Simulation summary

Within DFT (r2SCAN), Y2AuPd (space group #225) (on the lattice of Y2RhPd) is found to have an EPC constant λ of 0.571 and a conduction-electron mean free path at 300 K of 5.212 nm. Ti2CSi (space group #44) was studied in DFT (PBEsol) (remark: doubtful: the cells may differ in a second way, such as a distortion that only some of them made, so their differences needn't come from the stated change), where its EPC constant λ equals 0.823 and its conduction-electron mean free path at 300 K equals 2.052 nm. WRu2Li (space group #225) (on the lattice of WRu2Zn) was studied in DFT (PBEsol), where its EPC constant λ equals 0.622 and its conduction-electron mean free path at 300 K equals 3.964 nm. Within DFT (r2SCAN), RuPtGa2 (space group #225) is found to have an EPC constant λ of 0.291 and a conduction-electron mean free path at 300 K of 13.86 nm. Within DFT (r2SCAN), SrAg2GaIn (space group #44) is found to have an EPC constant λ of 0.424 and a conduction-electron mean free path at 300 K of 8.887 nm. PtNiCuAl3 (space group P3m1) (+1.2% uniaxial strain along [1-100]) was studied in DFT (r2SCAN), where its EPC constant λ equals 0.318 and its conduction-electron mean free path at 300 K equals 16.30 nm.